Simulation summary

- VNiP (space group P-62m): PBEsol, quasi-harmonic to first order mean linear thermal expansivity at 300 K calculated with the PBEsol functional 8.6 10⁻⁶/K, average linear thermal expansion coefficient from 300 to 1000 K calculated with PBEsol 9.7 10⁻⁶/K, average Grüneisen parameter at 300 K (PBEsol) 1.81, PBEsol thermal pressure coefficient at 300 K 5.87 MPa/K
- Nb5Si3C Nowotny phase: PBEsol, quasi-harmonic to first order mean linear thermal expansivity at 300 K calculated with the PBEsol functional 6.2 10⁻⁶/K, average linear thermal expansion coefficient from 300 to 1000 K calculated with PBEsol 6.9 10⁻⁶/K, average Grüneisen parameter at 300 K (PBEsol) 1.59, PBEsol thermal pressure coefficient at 300 K 3.92 MPa/K
- LuCuSi (space group P63mc): PBEsol, quasi-harmonic to first order mean linear thermal expansivity at 300 K calculated with the PBEsol functional 13.5 10⁻⁶/K, average linear thermal expansion coefficient from 300 to 1000 K calculated with PBEsol 14.2 10⁻⁶/K, average Grüneisen parameter at 300 K (PBEsol) 1.79, PBEsol thermal pressure coefficient at 300 K 4.13 MPa/K
- Re2Co21B6 (space group Fm-3m): PBEsol, quasi-harmonic to first order mean linear thermal expansivity at 300 K calculated with the PBEsol functional 7.7 10⁻⁶/K, average linear thermal expansion coefficient from 300 to 1000 K calculated with PBEsol 8.8 10⁻⁶/K, average Grüneisen parameter at 300 K (PBEsol) 1.74, PBEsol thermal pressure coefficient at 300 K 6.52 MPa/K
- Zr7Sn (space group P-6m2): PBEsol, quasi-harmonic to first order mean linear thermal expansivity at 300 K calculated with the PBEsol functional 7.9 10⁻⁶/K, average linear thermal expansion coefficient from 300 to 1000 K calculated with PBEsol 8.4 10⁻⁶/K, average Grüneisen parameter at 300 K (PBEsol) 1.30, PBEsol thermal pressure coefficient at 300 K 2.42 MPa/K
- RbKMgF4 (space group I4mm): PBEsol, quasi-harmonic to first order mean linear thermal expansivity at 300 K calculated with the PBEsol functional 27.2 10⁻⁶/K, average Grüneisen parameter at 300 K (PBEsol) 1.44, PBEsol thermal pressure coefficient at 300 K 3.42 MPa/K
- LaB6 (space group Pm-3m): PBEsol, quasi-harmonic to first order mean linear thermal expansivity at 300 K calculated with the PBEsol functional 5.3 10⁻⁶/K, average linear thermal expansion coefficient from 300 to 1000 K calculated with PBEsol 7.4 10⁻⁶/K, average Grüneisen parameter at 300 K (PBEsol) 1.24; vs experiment: linear thermal expansion coefficient 6.4 10⁻⁶/K (cubic, ceramic)
- TbNi2In (space group Fm-3m): PBEsol, quasi-harmonic to first order mean linear thermal expansivity at 300 K calculated with the PBEsol functional 15.7 10⁻⁶/K, average linear thermal expansion coefficient from 300 to 1000 K calculated with PBEsol 16.1 10⁻⁶/K, average Grüneisen parameter at 300 K (PBEsol) 2.18, PBEsol thermal pressure coefficient at 300 K 5.40 MPa/K
- Mg5Rh8As3 (space group Pm-3m): PBEsol, quasi-harmonic to first order mean linear thermal expansivity at 300 K calculated with the PBEsol functional 13.9 10⁻⁶/K, average linear thermal expansion coefficient from 300 to 1000 K calculated with PBEsol 14.6 10⁻⁶/K, average Grüneisen parameter at 300 K (PBEsol) 2.32, PBEsol thermal pressure coefficient at 300 K 6.40 MPa/K
- rocksalt CsF (space group Fm-3m): PBEsol, quasi-harmonic to first order mean linear thermal expansivity at 300 K calculated with the PBEsol functional 37.9 10⁻⁶/K, average Grüneisen parameter at 300 K (PBEsol) 1.84, PBEsol thermal pressure coefficient at 300 K 2.79 MPa/K; vs experiment: linear thermal expansion coefficient 32 10⁻⁶/K (NaCl type), Grüneisen parameter 1.49 (NaCl structure, 298 K, thermal expansion data)
- YB4 (space group P4/mbm): PBEsol, quasi-harmonic to first order mean linear thermal expansivity at 300 K calculated with the PBEsol functional 5.6 10⁻⁶/K, average linear thermal expansion coefficient from 300 to 1000 K calculated with PBEsol 7.6 10⁻⁶/K, average Grüneisen parameter at 300 K (PBEsol) 1.24, PBEsol thermal pressure coefficient at 300 K 2.98 MPa/K; vs experiment: linear thermal expansion coefficient 7.68 10⁻⁶/K (293 to 1273 K)
- Y4Ni2C5 (space group Pmm2): PBEsol, quasi-harmonic to first order mean linear thermal expansivity at 300 K calculated with the PBEsol functional 8.1 10⁻⁶/K, average linear thermal expansion coefficient from 300 to 1000 K calculated with PBEsol 9.1 10⁻⁶/K, average Grüneisen parameter at 300 K (PBEsol) 1.40, PBEsol thermal pressure coefficient at 300 K 3.35 MPa/K
- Hg3Tl7 (space group P63mc): PBEsol, quasi-harmonic to first order mean linear thermal expansivity at 300 K calculated with the PBEsol functional 25.2 10⁻⁶/K, average Grüneisen parameter at 300 K (PBEsol) 1.72, PBEsol thermal pressure coefficient at 300 K 2.54 MPa/K
- Zr3B5C (space group P-62m): PBEsol, quasi-harmonic to first order mean linear thermal expansivity at 300 K calculated with the PBEsol functional 5.5 10⁻⁶/K, average linear thermal expansion coefficient from 300 to 1000 K calculated with PBEsol 7.3 10⁻⁶/K, average Grüneisen parameter at 300 K (PBEsol) 1.50, PBEsol thermal pressure coefficient at 300 K 4.14 MPa/K
- D022 NbAl3: PBEsol, quasi-harmonic to first order mean linear thermal expansivity at 300 K calculated with the PBEsol functional 9.0 10⁻⁶/K, average linear thermal expansion coefficient from 300 to 1000 K calculated with PBEsol 9.9 10⁻⁶/K, average Grüneisen parameter at 300 K (PBEsol) 1.52
- Sc3SnB (space group Pm-3m): PBEsol, quasi-harmonic to first order mean linear thermal expansivity at 300 K calculated with the PBEsol functional 9.1 10⁻⁶/K, average linear thermal expansion coefficient from 300 to 1000 K calculated with PBEsol 9.9 10⁻⁶/K, average Grüneisen parameter at 300 K (PBEsol) 1.28, PBEsol thermal pressure coefficient at 300 K 2.37 MPa/K